DFT results

We ran B3LYP on RbClO3 (space group R3m) and found that its unit cell volume (hexagonal axes, 15 atoms) is 300.0 Å³ and its volume per atom is 20.00 Å³.

When trigonal I2KSbSr2 (space group P-3m1) is calculated with r²SCAN, the unit cell volume (Z = 1) is 248.9 Å³.